Ni2Al2GeSi (Pnma), compare: mixture | LDA against the same mixture relaxed again | LDA energy relative to the mixture of competing phases: 14 meV/atom
MgZrAs2 (P63mc), compare: mixture | LDA against the same mixture relaxed again | LDA energy relative to the mixture of competing phases: 45 meV/atom
YPt7Al4 (I4/mmm), compare: mixture | LDA against the same mixture relaxed again | LDA energy relative to the mixture of competing phases: 47 meV/atom